Ca2PdZn7 (space group P-4m2), neutral B interstitial, 30-atom cell
functional: r2SCAN+SOC
density of states N(E) averaged over approximately E_F ± 0.4 eV: 0.397 states/eV per atom

Fe4Co2SiGe (space group P-4m2), 1 + 1 superlattice
functional: DFT-PBEsol
density of states N(E) averaged over approximately E_F ± 0.4 eV: 0.619 states/eV per atom
spin polarization P close to the Fermi level: 0.47 %
largest on-site spin moment: 2.641 μB